Calculated properties

compound	space group	case	functional	remark	formation energy with Fermi level in mid gap [eV]
high-temperature monoclinic BiPO4	-	Zr-for-Bi substitution, Δμ at the growth limit of lowest defect ΔHf	r2SCAN with HSE06 band edges	-	0.71
AgScS2	P-3m1	Sr-for-Ag substitution, Δμ at the growth limit of lowest defect ΔHf	r2SCAN with HSE06 band edges	further charges may be stable	1.04
BaAl2O(BO3)2	R32	interstitial O, Δμ at the growth limit of lowest defect ΔHf	r2SCAN with HSE06 band edges	-	2.16
Sr(NO3)2	Pa-3	F-for-O substitution, atomic chemical potentials pinned by the products of host decomposition	r2SCAN with HSE06 band edges	-	2.44
LiCuCO3	P21/c	Li on Cu's site, in the growth that favours it most	r2SCAN with HSE06 band edges	-	0.43
orthorhombic LaScO3	-	Mg-for-La substitution, Δμ at the growth limit of lowest defect ΔHf	r2SCAN with HSE06 band edges	-	0.50
Ge8Se7S	P-1	S on Se's site, site 2i at 0.39 0.41 0.65, in the growth that favours it most	r2SCAN+rVV10 with HSE06 band edges	-	0.02
AlTaO4	C2/m	Ti-for-Ta substitution, Δμ at the growth limit of lowest defect ΔHf	r2SCAN with HSE06 band edges	-	0.33
ScSbTe3	Pnma	vacant Sb site, Δμ at the growth limit of lowest defect ΔHf	r2SCAN+rVV10 with HSE06 band edges	-	0.76
NaGaO2	Pna2_1	Mg-for-Na substitution, Δμ at the growth limit of lowest defect ΔHf	r2SCAN with HSE06 band edges	further charges may be stable	-0.74
massicot (PbO)	-	Pm-for-Pb substitution, Δμ at the growth limit of lowest defect ΔHf	r2SCAN+rVV10 with HSE06 band edges	-	0.86
CuGaOS	P2_1/c	F-for-S substitution, Δμ at the growth limit of lowest defect ΔHf	r2SCAN with HSE06 band edges	-	1.15